{"compound": "SrAgP", "space_group": "P6_3/mmc", "method": "PBEsol", "volume of the unit cell [Å³]": 135.0, "number of atoms in the cell": 6}
{"compound": "Hg2Zn3TeS2Se2", "space_group": "Pm", "method": "PBE", "unit cell volume (20 atoms) [Å³]": 519.5}
{"compound": "CaMnAlIn2", "space_group": "P4/mmm", "method": "PBEsol", "remark": "not the ground state; doubtful", "conventional cell volume (Z = 1) [Å³]": 112.7}
{"compound": "LiNiOS", "space_group": "R3m", "method": "PET-OMat-S (machine-learned potential)", "remark": "doubtful: it relaxed to a cell whose proportions differ from the given one's by over 8%", "unit cell volume (hexagonal axes) [Å³]": 142.2, "number of formula units Z": 3}
{"compound": "La2RuAlO6", "space_group": "Fm-3m", "method": "SevenNet-0 (machine-learned potential)", "cell volume (Z = 4) [Å³]": 476.1, "volume per atom [Å³]": 11.90}
{"compound": "Au4B", "space_group": "R-3m", "method": "PET-OMat-S (machine-learned potential)", "cell volume (hexagonal axes) [Å³]": 498.7, "number of formula units Z": 6}
{"compound": "SrCaTe4", "space_group": "P4/nbm", "method": "r2SCAN", "unit cell volume [Å³]": 401.3, "number of formula units Z": 2}
{"compound": "HgBiAlTe4", "space_group": "I-4", "method": "PBEsol", "volume of the conventional unit cell [Å³]": 479.4, "number of atoms in the cell": 14}
{"compound": "Pt2CuAl", "space_group": "P4/mmm", "method": "r2SCAN", "unit-cell volume [Å³]": 55.24, "number of atoms in the cell": 4, "volume per atom [Å³]": 13.81}
{"compound": "Nb2CP", "space_group": "P63/mmc", "method": "MACE-MPA-0 (machine-learned potential)", "volume of the conventional unit cell [Å³]": 109.8, "number of atoms in the cell": 8}
{"compound": "W3Hg", "space_group": "Pm-3n", "method": "HSE06", "unit cell volume [Å³]": 131.3, "number of atoms in the cell": 8, "volume per atom [Å³]": 16.41}
{"compound": "α-beryllium chloride", "method": "rev-vdW-DF2", "cell volume (12 atoms) [Å³]": 259.5, "volume per atom [Å³]": 21.63}